Calculated properties

ZnGaON (space group Pca21)
functional: r2SCAN meta-GGA
remark: signs depend on the cell's orientation
d33 coefficient for second-harmonic generation: -3.73 pm/V
d31 coefficient for second-harmonic generation: 1.03 pm/V
d32 coefficient for second-harmonic generation: 0.70 pm/V

NaSrP (space group P-62m)
functional: r2SCAN meta-GGA
remark: signs depend on the cell's orientation
d11 coefficient for second-harmonic generation: 17.3 pm/V

BaAlSiH (space group P3m1)
functional: r2SCAN meta-GGA
remark: signs depend on the cell's orientation
d33 coefficient for second-harmonic generation: 328 pm/V
d31 coefficient for second-harmonic generation: 63.8 pm/V
d22 coefficient for second-harmonic generation: 11.5 pm/V

CaB3O5(OH) (space group Pna21)
functional: r2SCAN meta-GGA
remark: signs depend on the cell's orientation
d32 coefficient for second-harmonic generation: -0.86 pm/V
d33 coefficient for second-harmonic generation: 0.69 pm/V
d31 coefficient for second-harmonic generation: 0.41 pm/V

La3YSc4O12 (space group Pm)
functional: r2SCAN meta-GGA
remark: signs depend on the cell's orientation
d11 coefficient for second-harmonic generation: 0.78 pm/V
d12 coefficient for second-harmonic generation: -0.46 pm/V
d33 coefficient for second-harmonic generation: -0.27 pm/V
d31 coefficient for second-harmonic generation: 0.23 pm/V
d32 coefficient for second-harmonic generation: -0.09 pm/V
d13 coefficient for second-harmonic generation: -0.06 pm/V